Computed values

compound & space group & method & result \\
\hline
lithium aluminum disulfide (LiAlS₂) & No. 122 & DFT-HSE06 & unit cell volume 317.3 Å³; number of formula units Z 4; volume per atom 19.83 Å³ \\
Ta4Ga3Al & Pmm2 & DFT-HSE06 & unit cell volume (8 atoms) 130.2 Å³; volume per atom 16.27 Å³ \\
CdAlBiS & No. 160 & DFT-PBEsol & unit cell volume (hexagonal axes) 337.9 Å³; number of formula units Z 3 \\
Ti₂RuNi₂Si₅ & No. 123 & DFT-PBEsol & unit cell volume 126.2 Å³; number of atoms in the cell 10; volume per atom 12.62 Å³ \\
ZrNi2Sb & P63/mmc & HSE12 & unit cell volume 124.4 Å³; number of atoms in the cell 8 \\
CuVOTe & No. 129 & DFT-PBEsol & unit cell volume (Z = 2) 121.3 Å³ \\
GdYMnSe₄ & No. 4 & PBE+U & unit cell volume 348.5 Å³; number of atoms in the cell 14 \\
alpha-titanium & No. 194 & DFT (LDA) & unit cell volume (2 atoms) 32.24 Å³ \\
ScSe₃ & No. 63 & vdW-DF-cx & unit cell volume (Z = 4) 331.8 Å³ \\
ScPO4 & I-4 & DFT-PBEsol & unit cell volume (Z = 2) 260.3 Å³; volume per atom 21.69 Å³ \\
CePt2 & Fd-3m & DFT (LDA) & unit cell volume (Z = 8) 438.2 Å³ \\
Li₂Mg₂AsP & No. 115 & rev-vdW-DF2 & unit cell volume (6 atoms) 113.2 Å³ \\
Ta3TiV6W2 & R3m & HSE12s & unit cell volume (hexagonal axes, Z = 3) 547.3 Å³ \\
Hg₂TeSe & No. 115 & revPBE+D3(BJ) & unit cell volume 127.7 Å³; number of formula units Z 1; volume per atom 31.92 Å³ \\
Ca₂OSe & No. 129 & DFT-r2SCAN & unit cell volume (8 atoms) 165.0 Å³; volume per atom 20.62 Å³ \\
Ca₂HgN & No. 194 & r2SCAN+rVV10 & unit cell volume (8 atoms) 169.9 Å³ \\
natisite-type lithium vanadyl silicate & - & DFT-r2SCAN & unit cell volume (18 atoms) 178.9 Å³ \\
Ag₂BiO₃ & No. 7 & DFT-r2SCAN & unit cell volume (Z = 4) 365.2 Å³ \\
Ruddlesden-Popper SrGd₂Al₂O₇ & - & DFT-PBE & unit cell volume (24 atoms) 277.9 Å³ \\
KYBe4N4 & I4/mcm & r2SCAN+rVV10 & unit cell volume 465.6 Å³; number of atoms in the cell 40 \\
Sn5S4Te & I4/m & SevenNet-l3i5 (machine-learned potential) & unit cell volume (20 atoms) 526.4 Å³; volume per atom 26.32 Å³ \\
beta-vanadium pentoxide & No. 11 & rVV10 & unit cell volume 163.1 Å³; number of atoms in the cell 14 \\
orthorhombic yttrium indium oxide & - & r2SCAN+rVV10 & unit cell volume 256.2 Å³; number of atoms in the cell 20 \\
ordered Al₂S₀.₅Se₂.₅ & No. 12 & PET-OMAD-S (machine-learned potential) & unit cell volume (20 atoms) 405.6 Å³ \\